{"compound": "CoCuAl3", "space_group": "P3m1, trigonal", "method": "MACE-MPA-0 (machine-learned potential)", "unit-cell volume (5 atoms) [Å³]": 70.53}
{"compound": "CoNi3P2", "space_group": "Ibam, orthorhombic", "method": "r²SCAN", "unit-cell volume [Å³]": 265.4, "number of formula units Z": 4, "volume per atom [Å³]": 11.06}